Simulation summary

Q: What does DFT-r2SCAN give for beta-iron tetraphosphide (at T = 300 K)?
A: The 3rd-order/2nd-order force ratio in percent for thermal displacements with classical statistics is 11, the Γ$_{4ph}$ as a percentage of Γ$_{total}$ for heat-carrying phonons is 3 and the percent of lattice heat conduction due to interband phonon tunneling is 1.

Task: estimate the r2SCAN+rVV10 result for lutetium(III) selenide (space group #70) (at T = 600 K).
Answer: 3rd-order/2nd-order force ratio in percent for thermal displacements with classical statistics 25, Γ$_{4ph}$ as a percentage of Γ$_{total}$ for heat-carrying phonons 8 and percent of lattice heat conduction due to interband phonon tunneling 12

Task: estimate the r2SCAN+U result for MnHf$_{4}$(PO$_{4}$)$_{6}$ (space group #148) (at T = 300 K).
Answer: 3rd-order/2nd-order force ratio in percent for thermal displacements with classical statistics 12, Γ$_{4ph}$ as a percentage of Γ$_{total}$ for heat-carrying phonons 27 and percent of lattice heat conduction due to interband phonon tunneling 32

Q: What does r2SCAN+U give for SrMn(SO4)2 (space group R-3) (at 300 K)?
A: The 3rd-order/2nd-order force ratio in percent for thermal displacements with classical statistics is 13, the Γ$_{4ph}$ as a percentage of Γ$_{total}$ for heat-carrying phonons is 17 and the percent of lattice heat conduction due to interband phonon tunneling is 22.

Task: estimate the r2SCAN+U result for BaCo$_{3}$(P$_{2}$O$_{7}$)$_{2}$ (space group #14) (at T = 600 K).
Answer: 3rd-order/2nd-order force ratio in percent for thermal displacements with classical statistics 19, Γ$_{4ph}$ as a percentage of Γ$_{total}$ for heat-carrying phonons 13 and percent of lattice heat conduction due to interband phonon tunneling 38

Q: What does r2SCAN+rVV10 give for Ga$_{2}$TeS$_{2}$ (space group #109) (at T = 300 K)?
A: The 3rd-order/2nd-order force ratio in percent for thermal displacements with classical statistics is 18, the Γ$_{4ph}$ as a percentage of Γ$_{total}$ for heat-carrying phonons is 11 and the percent of lattice heat conduction due to interband phonon tunneling is 2.

Task: estimate the r2SCAN+rVV10 result for CuGaTeSe (space group #9) (at T = 600 K).
Answer: 3rd-order/2nd-order force ratio in percent for thermal displacements with classical statistics 29, Γ$_{4ph}$ as a percentage of Γ$_{total}$ for heat-carrying phonons 22 and percent of lattice heat conduction due to interband phonon tunneling 4

Q: What does r2SCAN+U give for SrFeTeO$_{6}$ (space group #5) (at T = 300 K)?
A: The 3rd-order/2nd-order force ratio in percent for thermal displacements with classical statistics is 15, the Γ$_{4ph}$ as a percentage of Γ$_{total}$ for heat-carrying phonons is 5 and the percent of lattice heat conduction due to interband phonon tunneling is 3.

Task: estimate the DFT-r2SCAN result for CuAuGa$_{2}$O$_{4}$ (space group #187) (at T = 600 K).
Answer: 3rd-order/2nd-order force ratio in percent for thermal displacements with classical statistics 23, Γ$_{4ph}$ as a percentage of Γ$_{total}$ for heat-carrying phonons 15 and percent of lattice heat conduction due to interband phonon tunneling 4

Task: estimate the r2SCAN+U result for Ba$_{3}$Ta$_{2}$MoO$_{9}$ (space group #164) (at T = 300 K).
Answer: 3rd-order/2nd-order force ratio in percent for thermal displacements with classical statistics 15, Γ$_{4ph}$ as a percentage of Γ$_{total}$ for heat-carrying phonons 5 and percent of lattice heat conduction due to interband phonon tunneling 4

Task: estimate the r2SCAN+U result for Ca$_{2}$MnGeO$_{6}$ (space group #14) (at T = 600 K).
Answer: 3rd-order/2nd-order force ratio in percent for thermal displacements with classical statistics 21, Γ$_{4ph}$ as a percentage of Γ$_{total}$ for heat-carrying phonons 12 and percent of lattice heat conduction due to interband phonon tunneling 27

Task: estimate the r2SCAN+rVV10 result for Ca$_{2}$LaInSe$_{4}$ (space group #10) (at T = 300 K) (remark: These force constants put the top of the spectrum at 230 cm⁻¹, where frozen waves give 243, so the fit is doubtful).
Answer: 3rd-order/2nd-order force ratio in percent for thermal displacements with classical statistics 21, Γ$_{4ph}$ as a percentage of Γ$_{total}$ for heat-carrying phonons 11 and percent of lattice heat conduction due to interband phonon tunneling 8